Computed values

Task: estimate the r2SCAN shifted to the HSE06 gap result for Bi6HfO8(PO4)2 (C2).
Answer: refractive index at 589 nm for light polarized at 9° to a 2.13, refractive index for 589 nm light polarised parallel to the b-axis 2.19 and refractive index at 589 nm for light polarized nearly perpendicular to the ab plane 2.22

Task: estimate the r2SCAN shifted to the HSE06 gap result for Ra2BiAmO6 (C2/m, No. 12).
Answer: 589 nm refractive index for polarization 54° off the c-axis 2.73, refractive index for 589 nm light polarised parallel to the b-axis 2.92 and refractive index at 589 nm for light polarized at 19° to a 4.78